{"compound": "Be2 Cd2 Hg1 Se5", "space_group": "#160", "method": "HSE06 hybrid DFT", "unit cell volume (hexagonal axes, Z = 3) [Å³]": 721.4}
{"compound": "PdAu2Sn2Sb2", "space_group": "C2/m", "method": "GGA-PBEsol", "unit cell volume [Å³]": 318.6, "number of atoms in the cell": 14}
{"compound": "N11 Si6 Y3", "space_group": "#100", "method": "r2SCAN meta-GGA", "unit cell volume [Å³]": 475.2, "number of atoms in the cell": 40}
{"compound": "yttrium disulfide", "space_group": "#12", "method": "HSE06 hybrid DFT", "unit cell volume [Å³]": 274.0, "number of atoms in the cell": 12}